r2SCAN gives Au4SnSb (F-43m) an Au–Au nearest-neighbor distance of 2.81 Å, a shortest Au–Sb bond length of 3.29 Å and a shortest Au–Sn bond length of 3.29 Å. r2SCAN gives HfMnPd14 (P4/mmm) a shortest Hf–Pd bond length of 2.76 Å, a shortest Mn–Pd bond length of 2.76 Å and a Pd–Pd nearest-neighbor distance of 2.76 Å. r²SCAN+rVV10 gives ordered HgSb0.5P0.5 (R3m) a shortest Sb–P bond length of 2.64 Å, a shortest Hg–P bond length of 2.94 Å and a Hg–Hg nearest-neighbor distance of 2.96 Å. r2SCAN gives Sr2PdNpO6 (C2/m) a shortest Np–O bond length of 1.96 Å, a shortest Pd–O bond length of 2.01 Å and a shortest Sr–O bond length of 2.44 Å. r2SCAN gives Bi6HfO8(PO4)2 (C2) a shortest P–O bond length of 1.51 Å, a shortest Hf–O bond length of 2.01 Å and a shortest Bi–O bond length of 2.19 Å. r2SCAN gives MgAg4Ga4 (C2/m) a shortest Ag–Ga bond length of 2.67 Å, a Ga–Ga nearest-neighbor distance of 2.68 Å and a shortest Mg–Ag bond length of 2.85 Å. r2SCAN predicts that Sc2VC2 (C2/c) has a shortest V–C bond length of 1.95 Å and a shortest Sc–C bond length of 2.29 Å. r2SCAN gives yttrium oxyfluoride (YOF) (Pnma) a shortest Y–O bond length of 2.27 Å and a shortest Y–F bond length of 2.37 Å. r²SCAN+rVV10 predicts that NaSmCl4 (P-1) has a shortest Sm–Cl bond length of 2.63 Å and a shortest Na–Cl bond length of 2.72 Å. r2SCAN gives Ce2NiIr (P2_1/m) a shortest Ce–Ni bond length of 2.79 Å and a shortest Ce–Ir bond length of 2.80 Å. r²SCAN+rVV10 gives Rb4OBr2 (I4/mmm) a shortest Rb–O bond length of 2.66 Å and a shortest Rb–Br bond length of 3.48 Å. r2SCAN gives Cu3AsO4 (P-43m) a shortest As–O bond length of 1.72 Å and a shortest Cu–O bond length of 2.08 Å. r2SCAN predicts that Sr3Ca3Zn4 (Amm2) has a Zn–Zn nearest-neighbor distance of 2.57 Å, a shortest Ca–Zn bond length of 3.22 Å and a shortest Sr–Zn bond length of 3.38 Å. r2SCAN gives Mg6ZnGa (Amm2) a Mg–Mg nearest-neighbor distance of 2.99 Å, a shortest Mg–Zn bond length of 3.00 Å and a shortest Mg–Ga bond length of 3.01 Å. r2SCAN predicts that Rb6CaO4 (P63mc) has a shortest Ca–O bond length of 2.23 Å and a shortest Rb–O bond length of 2.82 Å. r²SCAN+rVV10 predicts that MgIn4SnSe8 (R3m) has a shortest Mg–Se bond length of 2.57 Å, a shortest In–Se bond length of 2.61 Å and a shortest Sn–Se bond length of 2.86 Å. r²SCAN+rVV10 predicts that K3Te2S (P-62m) has a S–S nearest-neighbor distance of 2.14 Å, a Te–Te nearest-neighbor distance of 2.80 Å and a shortest K–S bond length of 3.17 Å. r2SCAN predicts that NaTlP2O7 (P-1) has a shortest P–O bond length of 1.48 Å, a shortest Tl–O bond length of 2.21 Å and a shortest Na–O bond length of 2.27 Å. r2SCAN predicts that yttrium hydroxysulfate (Y(SO4)(OH)) (P2_1/c) has a shortest H–O bond length of 0.97 Å, a shortest S–O bond length of 1.46 Å and a shortest Y–O bond length of 2.25 Å. r2SCAN gives Rb2TeO3 (C2/m) a shortest Te–O bond length of 1.85 Å and a shortest Rb–O bond length of 2.78 Å. r²SCAN+rVV10 gives Sr6Si2NBr (Fm-3m) a shortest Sr–N bond length of 2.48 Å, a shortest Sr–Br bond length of 2.90 Å and a shortest Sr–Si bond length of 3.81 Å. r²SCAN+rVV10 gives indium selenide bromide (InSeBr) (C2/m) a shortest In–Br bond length of 2.56 Å and a shortest In–Se bond length of 2.60 Å. r2SCAN predicts that BaNiN3 (C2/m) has a N–N nearest-neighbor distance of 1.15 Å, a shortest Ni–N bond length of 1.68 Å and a shortest Ba–N bond length of 2.64 Å. r2SCAN predicts that BaPd5Au7 (Imm2) has a shortest Pd–Au bond length of 2.71 Å, a Pd–Pd nearest-neighbor distance of 2.71 Å and a shortest Ba–Au bond length of 3.19 Å.